Computed values

Q: What does SevenNet-l3i5 (machine-learned potential) give for Ti3NbAl2C2 (titanium niobium aluminum carbide) [#156]?
A: The unit cell volume is 113.5 Å³ and the number of formula units Z is 1.

Task: estimate the DFT (r2SCAN) result for Y2Fe3RuAs2P2 [#5].
Answer: unit cell volume 302.7 Å³ and number of atoms in the cell 20